Computed values

crystal  space group  theory  result
Sc<sub>3</sub>Cu<sub>2</sub>Al<sub>7</sub>  R-3m  r2SCAN  mean imaginary dielectric constant ε₂ due to interband transitions at wavelengths of 800 to 2500 nm 30
Nb<sub>2</sub>Au  I4/mmm  r2SCAN  average atomic basin volume of niobium from Bader analysis 16.4 Å³; average atomic basin volume of gold from Bader analysis 20.0 Å³